Simulation summary

Calculations on Li2CrF6 in P21/c (element: Cr) with r²SCAN+U+V (U and V by linear response) yield a r2SCAN+U+V max. site moment of 1.64 Bohr magnetons.